DFT results

DFT (r2SCAN) predicts that Sc5Ir4Pd in P4/mmm has a width of hyperbolic range of 0.00 eV and a mean interband ε2 from 800 to 2500 nm of 51.

r2SCAN+rVV10 predicts that C7H13N3 in P-1 has a bulk modulus of 11 GPa.

r2SCAN+rVV10 gives Si$_{0.77}$Y$_{0.18}$B$_{0.05}$O$_{x}$N$_{y}$ glass (N/(N+O) = 0.43) (remark: a learned potential made the glass) a mean Born charge (B) of 2.06 e, a mean Born charge (N) of -2.27 e, a mean Born charge (O) of -1.93 e, a mean Born charge (Si) of 3.20 e and a mean Born charge (Y) of 3.64 e.

DFT (r2SCAN) gives VCo in Pm$\bar{3}$m, #221 an energy of formation of -0.15 eV/atom.

hybrid DFT (HSE06) gives a Si antisite on the S site ($\mathrm{Si_{S}}$) in CsSmSiS$_{4}$ in P2$_{1}$2$_{1}$2$_{1}$, #19 (at (0.12, 0.07, 0.22), Wyckoff 4a) (remark: 4f levels left out) a transition level above valence band (-1/-2) of 3.03 eV and a transition level below conduction band (-1/-2) of 0.79 eV.

DFT (r2SCAN) gives KW$_{19}$N$_{30}$ in Amm2, #38 a volume of 11.8 Å³/atom.

r2SCAN+rVV10 and r2SCAN gives GaPTeSe3 in P1 (remark: signs depend on the cell's orientation) a piezoelectric strain coefficient (d31) of -1.1 pC/N, a piezoelectric strain coefficient (d32) of -0.2 pC/N, a piezoelectric strain coefficient (d33) of 1.7 pC/N, a piezoelectric strain coefficient (d34) of 3.4 pC/N, a piezoelectric strain coefficient (d35) of 2.2 pC/N and a piezoelectric strain coefficient (d36) of -5.5 pC/N.

DFT (r2SCAN) gives NaCa$_{2}$NpO$_{6}$ in R3, #146 a field gradient Vzz (Na) of 0.51 ×10²¹ V/m², a field gradient's asymmetry (Na) of 0.00, a quadrupole coupling size (Na) of 1.27 MHz, a highest NQR line (Na) of 0.637 MHz, a field gradient Vzz (Np) of 10.9 ×10²¹ V/m² and a field gradient's asymmetry (Np) of 0.00.